Computed values

Formula	Symmetry	Method	Result	lab value
hexagonal ZrP	P63/mmc	r2SCAN	density 5.42 g/cm³; energy above competing phases -266 meV/atom; cohesive energy 6.10 eV/atom; states at Fermi level 0.31 per eV per atom	density = 5.57 g/cm³ (β, X-ray)
Ag₂Zn₃Al₄	No. 156	r2SCAN	density 6.00 g/cm³	-